At the r2SCAN+rVV10 level, rhombohedral RuAuF6 (space group R-3) (remark: not the ground state) shows a largest local spin magnetic moment μ_spin of 1.656 μB. According to r²SCAN, the (100) surface of VO2 (space group P-1) (9.2 Å film) has a largest local spin magnetic moment μ_spin of 1.358 μB. According to PBEsol, trigonal RbCrSe2O8 (space group P-3) has a largest local spin magnetic moment μ_spin of 2.710 μB. According to PBEsol, tetragonal Ba3Tb2O5Cl2 (space group I4/mmm) (under biaxial strain of +2.4% in the (110) plane, other dimensions fixed) has a largest local spin magnetic moment μ_spin of 5.767 μB, a strain-induced change in total energy of 10.58 meV/atom and an average in-plane stress (tensile positive) of 3.214 GPa. According to LDA, tetragonal Cs2IrBr5 (space group P4/mmm) (remark: doubtful) has a largest local spin magnetic moment μ_spin of 0.000 μB.